## monoclinic Ti4V2In5 (P2/m)
r2SCAN meta-GGA results
partial DOS of Ti 3d states at EF per eV and Ti atom: 0.56
partial DOS of V 3d states at EF per eV and V atom: 0.34
partial DOS of In 5s states at EF per eV and In atom: 0.014
partial DOS of In 5p states at EF per eV and In atom: 0.14

## cubic GdTl3(110) (Pm-3m), terminated by half a layer of Tl over GdTl
r2SCAN meta-GGA results
surface energy: 0.71 J/m²

## Sc2SiAs (Cmcm)
r2SCAN meta-GGA results
stiffness coefficient c44: 39.0 GPa
stiffness coefficient c55: 100 GPa
stiffness coefficient c66: 54.5 GPa

## orthorhombic GeSiC (Imm2), +3% uniaxial strain parallel to [100]
r2SCAN+rVV10 results
atomic volume: 14.4 Å³ per atom

## orthorhombic Fe6NiIr (Cmmm)
r2SCAN meta-GGA results
calculated band gap in the presence of spin-orbit coupling: 0.00 eV

## Ti3Mo2Ni (P4/mmm), neutral Mo vacancy, 24-atom cell, from the pure elements
r2SCAN+rVV10 results
defect formation energy: 2.02 eV

## MnP-type IrSi (Pnma), +1.5% uniaxial strain along [010]
r2SCAN meta-GGA results
DOS within ~0.2 eV of EF: 0.450 states/eV per atom
energy relative to the unstrained structure: 1.003 meV/atom
tension-positive uniaxial stress: 1.475 GPa

## cubic Nb15In (Pm-3m)
r2SCAN meta-GGA results
formation energy from the elements: -0.01 eV/atom